Simulation summary

At the r2SCAN level, Zr2Rh5InB2 (P4/mbm) shows a mean imaginary dielectric constant ε₂ due to interband transitions at wavelengths of 800 to 2500 nm of 24.
According to r2SCAN, CuSi (Immm) has a mean imaginary dielectric constant ε₂ due to interband transitions at wavelengths of 800 to 2500 nm of 31.
According to r2SCAN, CaNiRuB2 (I-4m2) has a mean imaginary dielectric constant ε₂ due to interband transitions at wavelengths of 800 to 2500 nm of 30.
According to r2SCAN, B1 Pt4 (Ccce) has a mean imaginary dielectric constant ε₂ due to interband transitions at wavelengths of 800 to 2500 nm of 35.
At the r2SCAN level, Al1 In1 N2 Zr4 (P-6m2) shows a mean imaginary dielectric constant ε₂ due to interband transitions at wavelengths of 800 to 2500 nm of 25.
According to r2SCAN, Al6 Pt1 Si2 (P-62m) has a mean imaginary dielectric constant ε₂ due to interband transitions at wavelengths of 800 to 2500 nm of 40.
According to r2SCAN, Hf4Ru3Pd (Pmmm) has a mean imaginary dielectric constant ε₂ due to interband transitions at wavelengths of 800 to 2500 nm of 30.
At the r2SCAN level, Ag1 Al3 Ca3 Ge2 (P-62m) shows a mean imaginary dielectric constant ε₂ due to interband transitions at wavelengths of 800 to 2500 nm of 22.
According to r2SCAN, Pt1 Ta3 V8 (R3m) has a mean imaginary dielectric constant ε₂ due to interband transitions at wavelengths of 800 to 2500 nm of 51.
According to r2SCAN, Cu1 In4 Zr5 (P4/mmm) has a mean imaginary dielectric constant ε₂ due to interband transitions at wavelengths of 800 to 2500 nm of 35.
According to r2SCAN, V13 W3 (Amm2) has a mean imaginary dielectric constant ε₂ due to interband transitions at wavelengths of 800 to 2500 nm of 16.
At the r2SCAN level, B6 Ho2 Re1 (Pbam) shows a mean imaginary dielectric constant ε₂ due to interband transitions at wavelengths of 800 to 2500 nm of 18.
According to r2SCAN, LaY2Ag4Sn4 (Immm) has a mean imaginary dielectric constant ε₂ due to interband transitions at wavelengths of 800 to 2500 nm of 20.
According to r2SCAN, Sc6HfS8 (Fm-3m) has a mean imaginary dielectric constant ε₂ due to interband transitions at wavelengths of 800 to 2500 nm of 10.